{"formula": "Ba8AuBi5", "sg": "I-4", "xc": "r2SCAN shifted to the HSE06 gap+SOC", "n(E ⊥ c) at 589 nm": 3.06, "refractive index n in the crystallographic c direction at λ = 589 nm": 3.08}
{"formula": "Al2CrS4", "sg": "I-4", "case": "at 300 kelvin", "xc": "r²SCAN", "median mean free path of heat carriers [nm]": 62, "v_median of heat-carrying phonons [km/s]": 2.8, "median lifetime of heat-carrying phonons [ps]": 19}
{"formula": "AgInHfS3", "sg": "Cmcm", "xc": "r²SCAN", "volume per atom [A^3/atom]": 23.3}
{"formula": "Na2CdCl4", "sg": "Cmmm", "xc": "LAK", "enthalpy of formation [eV atom⁻¹]": -1.89}
{"formula": "HfTiSn", "sg": "P-62m", "xc": "r²SCAN", "interband imaginary permittivity ε″ at 3 eV": 17, "interband imaginary permittivity ε″ at 5 eV": 8.0}
{"formula": "Gd5Pt2In4", "sg": "Pbam", "xc": "r²SCAN", "single-crystal elastic constant C11 [GPa]": 106, "single-crystal elastic constant C12 [GPa]": 50.0, "single-crystal elastic constant C13 [GPa]": 59.8, "single-crystal elastic constant C22 [GPa]": 129, "single-crystal elastic constant C23 [GPa]": 50.4, "single-crystal elastic constant C33 [GPa]": 104}
{"formula": "TiVO3", "sg": "R-3", "xc": "r2SCAN+U", "vibrational free energy F_vib at T = 50 K [meV per atom]": 70, "vibrational free energy F_vib at T = 100 K [meV per atom]": 70, "vibrational free energy F_vib at T = 200 K [meV per atom]": 63, "vibrational free energy F_vib at T = 298 K [meV per atom]": 50, "vibrational free energy F_vib at T = 600 K [meV per atom]": -25, "vibrational free energy F_vib at T = 1000 K [meV per atom]": -180}
{"formula": "Sr2La2CuMnO8", "sg": "C2/m", "xc": "r2SCAN+U", "bulk elastic modulus [GPa]": 143}
{"formula": "Cs3Ba2NpS6", "sg": "C2/m", "xc": "r2SCAN+rVV10 shifted to the HSE06 gap", "calculated absorption onset relative to the band gap [eV]": 0.41, "threshold energy for direct absorption of 10 per micrometer [eV]": 2.70}
{"formula": "Y2FeAlO6", "sg": "P2_1/c", "case": "at 600 kelvin", "xc": "r2SCAN+U", "median mean free path of heat carriers [nm]": 25, "v_median of heat-carrying phonons [km/s]": 4.0, "median lifetime of heat-carrying phonons [ps]": 5.0}
{"formula": "Cs4K2BiP", "sg": "P-6m2", "xc": "r2SCAN+rVV10", "minimum potassium–bismuth bond distance d_min [angstrom]": 3.49, "minimum potassium–phosphorus bond distance d_min [angstrom]": 3.49, "Cs–Cs nearest-neighbor distance [angstrom]": 3.70, "minimum cesium–phosphorus bond distance d_min [angstrom]": 3.77}
{"formula": "CuAu-ordered copper aluminium disulphide", "case": "magnesium-for-aluminum substitution, growth conditions giving the lowest defect formation energy", "xc": "r2SCAN with HSE06 band edges", "remark": "further charges may be stable", "E_form at the VBM (q = -1) [eV]": 1.12}
{"formula": "KNaNpBr6", "sg": "P-31c", "xc": "r2SCAN+rVV10", "effective mass of holes in the a–b plane [m0]": 30, "hole effective mass along [001] [m0]": 4.7}
{"formula": "RbK2Mn2F7", "sg": "I4/mmm", "xc": "r2SCAN+U", "occupation n_4p per Rb atom": 6.0, "occupied Rb 4p band center relative to the valence band maximum [eV]": -9.66, "occupation n_3p per K atom": 6.0, "occupied K 3p band center relative to the valence band maximum [eV]": -12.47, "occupation n_3d per Mn atom": 5.2, "occupied Mn 3d band center relative to the valence band maximum [eV]": -1.65}
{"formula": "Gd6WO12", "sg": "R-3", "xc": "r2SCAN+rVV10", "mass per unit volume [g/cm³]": 8.26, "E_hull (compound itself excluded from the hull) [meV per atom]": -22, "atomisation energy per atom [eV atom⁻¹]": 7.17}
{"formula": "YCd3", "sg": "Cmcm", "xc": "r²SCAN", "modulus of rigidity [GPa]": 25.1, "E-modulus [GPa]": 66.6, "Poisson's ratio σ": 0.32, "mass per unit volume [g/cm³]": 7.59, "K [GPa]": 62.6, "universal elastic anisotropy index": 1.7}